{"compound": "ordered Zn0.5Hg0.5Se0.5Te0.5", "space_group": "R3m, No. 160", "method": "SevenNet-0 (machine-learned potential)", "unit-cell volume (hexagonal axes, 24 atoms) [Å³]": 721.0}
{"compound": "InAuNiSn", "space_group": "P3m1, No. 156", "method": "DFT-PBE", "cell volume [Å³]": 80.99, "number of formula units Z": 1}
{"compound": "Ag2Cu3NiSn2", "space_group": "Amm2", "method": "CHGNet 0.3.0 (machine-learned potential)", "unit cell volume [Å³]": 257.2, "number of atoms in the cell": 16}
{"compound": "Mg8Ni2In3", "space_group": "Cmmm, No. 65", "method": "DFT-r2SCAN", "volume of the unit cell [Å³]": 549.1, "number of formula units Z": 2}
{"compound": "ordered GaP0.5As0.5", "space_group": "P21/m, No. 11", "method": "DFT (LDA)", "unit cell volume [Å³]": 170.6, "number of atoms in the cell": 8}
{"compound": "InGaAl3P5", "space_group": "R3m, No. 160", "method": "DFT-PBEsol", "unit cell volume (hexagonal axes) [Å³]": 639.8, "number of formula units Z": 3}
{"compound": "BaZr2TeSe3", "space_group": "I4/mmm, No. 139", "method": "r2SCAN+rVV10", "cell volume V [Å³]": 791.3, "number of atoms in the cell": 28}
{"compound": "CaCd5Se6", "space_group": "C2/m, No. 12", "method": "DFT-PBEsol", "unit cell volume [Å³]": 547.0, "number of atoms in the cell": 24}
{"compound": "Co3SbTe3Se2", "space_group": "P21", "method": "DFT-r2SCAN", "volume of the conventional unit cell [Å³]": 364.0, "number of formula units Z": 2}
{"compound": "WCo2Pt", "space_group": "Fm-3m, No. 225", "method": "DFT-r2SCAN", "unit cell volume (Z = 4) [Å³]": 211.2, "volume per atom [Å³]": 13.20}
{"compound": "BaSrMgIrO6", "space_group": "F-43m, No. 216", "method": "DFT-r2SCAN", "cell volume [Å³]": 510.4, "number of formula units Z": 4}
{"compound": "SrZr2O5", "space_group": "P1, No. 1", "method": "DFT-r2SCAN", "volume of the conventional unit cell [Å³]": 1124, "number of atoms in the cell": 80, "volume per atom [Å³]": 14.05}
{"compound": "Sc(AsF6)F2", "space_group": "C2/m, No. 12", "method": "r2SCAN+rVV10", "volume of the conventional unit cell (Z = 4) [Å³]": 643.6}
{"compound": "LaAuO3", "space_group": "C2/c", "method": "DFT-HSE06", "unit-cell volume (20 atoms) [Å³]": 298.4, "volume per atom [Å³]": 14.92}
{"compound": "Al2WO6", "space_group": "P-31m", "method": "SevenNet-0+D3(BJ) (machine-learned potential)", "unit cell volume [Å³]": 85.77, "number of atoms in the cell": 9}
{"compound": "Pb3HgSe4", "space_group": "Pm, No. 6", "method": "DFT-PBEsol", "cell volume V (8 atoms) [Å³]": 262.6}